Simulation summary

| crystal | space group | case | theory | remark | surface energy [J/m2] |
|---|---|---|---|---|---|
| tetragonal Zr3Al2(1 0 0) surface | P42/mnm, #136 | thickness t = 7.6 Å | DFT-LDA | doubtful: it includes the strain energy of another functional's geometry | 2.12 |
| hexagonal tantalum disilicide(20-21) surface | - | - | r2SCAN meta-GGA | - | 2.32 |
| trigonal Co2Ga2Ge(0001) surface | P-3m1, #164 | Ga termination above Co | r2SCAN meta-GGA | - | 1.64 |
| tetragonal Hf2Cd(0 0 1) surface | I4/mmm, #139 | - | r2SCAN meta-GGA | - | 1.48 |